| formula | symmetry | case | method | remark | result |
|---|---|---|---|---|---|
| magnesium zirconium nitride MgZrN₂ | #166 | Al_Mg, in the growth environment that most promotes this defect | r2SCAN with HSE06 band edges | further charges may be stable | formation energy E_f of the defect with charge +1 for a Fermi level at the top of the valence band -0.50 eV; formation energy E_f of the defect with charge 0 for a Fermi level at the top of the valence band 1.54 eV |
| Ga7BN8 | Cm | N vacancy, site 4b at 0.08 0.28 0.53, in the growth that favours it most | r2SCAN with HSE06 band edges | further charges may be stable | formation energy E_f of the defect with charge +2 for a Fermi level at the top of the valence band -1.48 eV; formation energy E_f of the defect with charge +1 for a Fermi level at the top of the valence band -1.21 eV; formation energy E_f of the defect with charge -1 for a Fermi level at the top of the valence band 5.47 eV |
| Sr3WO6 | R-3 | V on W's site, site 3a at 0 0 0, in the growth that favours it most | r2SCAN with HSE06 band edges | further charges may be stable | formation energy E_f of the defect with charge 0 for a Fermi level at the top of the valence band 2.47 eV; formation energy E_f of the defect with charge -1 for a Fermi level at the top of the valence band 3.87 eV; formation energy E_f of the defect with charge -2 for a Fermi level at the top of the valence band 7.91 eV |
| Pb₃GeO₅ | #4 | C_O, 2a site (0.2, 0.54, 0.4), most favorable growth conditions for the defect | r2SCAN with HSE06 band edges | - | formation energy E_f of the defect with charge +2 for a Fermi level at the top of the valence band 1.17 eV; formation energy E_f of the defect with charge +1 for a Fermi level at the top of the valence band 2.85 eV; formation energy E_f of the defect with charge -1 for a Fermi level at the top of the valence band 6.18 eV; formation energy E_f of the defect with charge -2 for a Fermi level at the top of the valence band 8.31 eV |